Simulation summary

PET-OMAD-S+D3(BJ) (machine-learned potential) run on tetradymite-type Sb2SeTe2 in R-3m, +4.5% shear strain between [1-100] and [0001] finished: strain energy E_s = 5.711 meV/atom, shear stress τ = 1.317 GPa
rev-vdW-DF2 run on 2H-WS2 in P63/mmc, -3% uniaxial strain along [1-100] finished: strain energy E_s = 12.55 meV/atom, σ_uniaxial (tensile > 0) = -7.451 GPa
r2SCAN run on Ca3Se4Sn in P4/mmm, -2.4% (001) biaxial strain finished: strain energy E_s = 14.04 meV/atom, average in-plane stress (tensile positive) = -3.757 GPa
PET-OMat-S+D3(BJ) (machine-learned potential) run on Ga2SSe in Cm, -1% uniaxial deformation along [100] (remark: doubtful: it relaxed to a cell whose proportions differ from the given one's by over 8%) finished: strain energy E_s = 0.440 meV/atom, σ_uniaxial (tensile > 0) = -0.609 GPa